First-principles data

MgP2 [P43212], point defect S_P, 8b position, fractional coordinates 0.02, 0.02, 0.63 / r2SCAN with HSE06 band edges / number of singly occupied orbitals in the +1 charge state 0.00 / number of singly occupied orbitals in the 0 charge state 1 / number of singly occupied orbitals in the -1 charge state 0.00
Ba2Sr13 [P-1] / DFT (r2SCAN) / elastic stiffness C24 -2.0 GPa / elastic stiffness C25 1.3 GPa / elastic stiffness C26 4.4 GPa / elastic stiffness C34 0.9 GPa / elastic stiffness C35 -5.3 GPa / elastic stiffness C36 -0.2 GPa
Na3Cd2AsO6 [C2/m], Cd-site vanadium / r2SCAN with HSE06 band edges / zero-phonon energy for electron capture at a centre of charge +2 1.64 eV / Franck–Condon relaxation energy on electron trapping by the +2 charge state 1.02 eV / mean phonon energy Eph for capture of an electron by the +2 charge state 54 meV / lower bound on the Huang–Rhys factor S for electron capture in charge state +2 18.8
Sc2Co2In [P4/mbm], double counting: fixed, bands: r2scan, kelvin: 600 / r2SCAN+DMFT at 600 K with a fixed double counting / DMFT magnetic-ion character of the band-edge states (lesser of the two edge values, 0 if there is no gap or a broad band defines it) 0.00 %
Ti2VPt [P42/mmc] / DFT (r2SCAN) / total magnetic moment per atom 0.00 μ_B/atom
CdZn2O3(33-1) surface [Cc], top layer O, then CdZn2O, from the bulk band edges / DFT (r2SCAN) / VBM depth below vacuum 6.01 eV
amorphous Zr54Ti26Al20 oxide / r2SCAN+rVV10 (remark: a learned potential made the glass) / density 4.805 g/cm^3 / modulus of elasticity in tension 144.927 GPa / avg. CN of cations 6.062 / mean bond length ⟨d⟩ 2.044 Å / formation energy per atom -3.491 eV atom⁻¹
CaSb2F8 [C2/m] / r2SCAN+rVV10 / elastic stiffness C46 8.4 GPa
Sr6P2NCl3 [C2/m] / r2SCAN+rVV10 / conduction-band effective mass 0.55 m₀
Ge4Te3Se [P2/c] / r2SCAN and r2SCAN+rVV10 (remark: has imaginary modes) / high-frequency dielectric constant 50.7 / refractive index 7.12 / birefringence 2.254 / reflectance in the transparent region below the gap 0.568 / electronic polarizability αe 46.6 Å³ per formula unit / highest polar longitudinal optical phonon frequency 187 1/cm
Bi8Se9 [R-3m] / r2SCAN+rVV10 / G 19.9 GPa / modulus of elasticity in tension 50.2 GPa / Poisson coefficient 0.26 / density 7.82 g/cm^3 / inverse volume compressibility 31.6 GPa / universal elastic anisotropy index 1.8
Y2O2Te [Fddd], at 300 K / DFT (r2SCAN) / phonon frequency below which 50% of the heat is carried for a grain size of 100 nm 74 1/cm / phonon frequency below which 90% of the heat is carried for a grain size of 100 nm 198 1/cm
hexagonal La2O3 [P-3m1], (Zr_La–V_La) defect complex / hybrid DFT (HSE06) (remark: the host may rearrange around Zr_La–v_La(0)) / metastable trap level Et − Ev (0/-) 2.27 eV / metastable trap depth Ec − Et (0/-) 3.03 eV
Cd2SSe [P4/nmm] / r2SCAN+rVV10 / atomic volume 21.5 A^3/atom
Rb2BaAs2O6 [C2/m] / DFT (r2SCAN) / conduction-band effective mass 1.00 m₀
La12Rh2Ir5 [C2/m] / DFT (r2SCAN) / average net Bader charge per La atom 1.17 e / average net Bader charge per Rh atom -1.66 e / average net Bader charge per Ir atom -2.15 e